Computed values

PBEsol+DMFT gives orthorhombic Ba3Cu2O5 [Immm] a linear specific heat coefficient γ of 5.93 mJ/(mol K²). PBEsol+DMFT predicts that the (11-20) surface of Ni2AuInSb [P3m1] (6.3 Å film) has a linear specific heat coefficient γ of 11.380 mJ/(mol K²). PBEsol+DMFT predicts that NbO [Pm-3m] (+3% biaxial strain in the (110) plane) has a linear specific heat coefficient γ of 3.232 mJ/(mol K²). When unstrained NbO (ordered defect NaCl, Pm-3m) is measured, the Sommerfeld coefficient is 2.48 mJ/(mol K²). PBEsol+DMFT predicts that the orthorhombic Fe3Al2 (100) surface [Fdd2] (film 8.6 angstroms in thickness) (remark: doubtful: the cells may differ in a second way, such as a distortion that only some of them made, so their differences needn't come from the stated change) has a linear specific heat coefficient γ of 68.35 mJ/(mol K²).